DFT results

Li2ZnGa2 (space group R-3m); DFT-r2SCAN; total magnetic moment per atom 0.00 Bohr magnetons per atom